Simulation summary

Ca3NF3 (Pm-3m), at 300 K | DFT-r2SCAN | phonon frequency below which 50% of the heat is carried for a grain size of 100 nm: 150 cm^-1 | phonon frequency below which 90% of the heat is carried for a grain size of 100 nm: 252 cm^-1
rhombohedral CaLa3Ni8 (R3m) | DFT-r2SCAN | absorption cross section per particle volume (C_abs/V) for a small sphere immersed in water, 400 to 700 nm: 13 μm²/μm³ | absorption cross section per particle volume (C_abs/V) for a small sphere immersed in water, 700 to 1350 nm: 4.2 μm²/μm³